Simulation summary

Crystal  Symmetry  Method  Result
IrZn3  P6_3/mmc  DFT-r2SCAN  unit cell volume 108.9 Å³; number of atoms in the cell 8
V2CGe  R3m  DFT-PBEsol  unit cell volume (hexagonal axes) 137.8 Å³; number of formula units Z 3
Sc5SiS5  C2/m  DFT-r2SCAN  unit cell volume (Z = 2) 435.0 Å³; volume per atom 19.77 Å³
ZnSe  -  DFT-PBE  unit cell volume 189.5 Å³; number of atoms in the cell 8
La3Ni4Sn4  Immm  DFT-r2SCAN  unit cell volume 500.7 Å³; number of atoms in the cell 22
SnSi  Cmc2_1  DFT-r2SCAN  unit cell volume 217.7 Å³; number of formula units Z 4; volume per atom 27.21 Å³
Lu4FeZn3  P4/mmm  DFT-HSE06  unit cell volume (Z = 1) 164.2 Å³
Ca3Cd6BiSb2  C2/m  DFT-r2SCAN  unit cell volume 613.5 Å³; number of atoms in the cell 24
Er2O2S  P-3m1  DFT-r2SCAN  unit cell volume 78.90 Å³; number of formula units Z 1
Pb2AlTaO6  P4/mmm  LAK  unit cell volume 124.6 Å³; number of formula units Z 1
C3Si5  P3m1  DFT-PBE  unit cell volume (Z = 1) 94.13 Å³; volume per atom 11.77 Å³
Pd3CuIn2  P3m1  SevenNet-0 (machine-learned potential)  unit cell volume (6 atoms) 103.1 Å³; volume per atom 17.19 Å³
ZnIn2Se4  Fmm2  DFT-PBEsol  unit cell volume (Z = 4) 746.0 Å³
rock-salt ZnO  Fm-3m  DFT-PBE  unit cell volume (Z = 4) 79.91 Å³
Y4Sc3GaN8  P2/m  PET-OMat-S (machine-learned potential)  unit cell volume 207.3 Å³; number of atoms in the cell 16; volume per atom 12.96 Å³
ordered Mg0.2Cd0.8Se  I-4  PET-OMAD-S+D3(BJ) (machine-learned potential)  unit cell volume (20 atoms) 536.9 Å³
La2MnAlO6  R-3  PET-OMat-S (machine-learned potential)  unit cell volume (hexagonal axes, 30 atoms) 353.0 Å³
antifluorite Na2Se  -  r²SCAN+D4  unit cell volume (12 atoms) 309.1 Å³
Ge11C  P3m1  DFT-r2SCAN  unit cell volume (12 atoms) 253.1 Å³
Al3InN4  C2/m  DFT-PBEsol  unit cell volume 149.6 Å³; number of formula units Z 2
Mg2ZrPb  P4/mmm  DFT-r2SCAN  unit cell volume 88.08 Å³; number of formula units Z 1
TaNbBi2  Imm2  rVV10  unit cell volume 191.8 Å³; number of formula units Z 2
RuPb2  I4/mcm  BLYP  unit cell volume 296.5 Å³; number of formula units Z 4; volume per atom 24.71 Å³
CoGaGe2  I4/mmm  DFT-r2SCAN  unit cell volume 251.0 Å³; number of formula units Z 4
TaWSi4  P4/mmm  PET-OMat-S (machine-learned potential)  unit cell volume (6 atoms) 85.16 Å³
Mg5Au4Al11  C2/m  DFT-r2SCAN  unit cell volume 1447 Å³; number of atoms in the cell 80; volume per atom 18.09 Å³
B1 BeO  -  WC  unit cell volume 48.22 Å³; number of atoms in the cell 8
Ta3CN2  Amm2  PET-MAD-S 1.6 (machine-learned potential)  unit cell volume 139.9 Å³; number of atoms in the cell 12
CuGa3O5  P21  DFT-r2SCAN  unit cell volume 389.9 Å³; number of atoms in the cell 36
ZrC2  P6/mmm  AM05  unit cell volume 28.05 Å³; number of formula units Z 1
SrMgSn  Pnma  DFT-PBEsol  unit cell volume (12 atoms) 344.3 Å³; volume per atom 28.69 Å³
PdNi4  C2/m  SevenNet-l3i5 (machine-learned potential)  unit cell volume (Z = 2) 118.8 Å³; volume per atom 11.88 Å³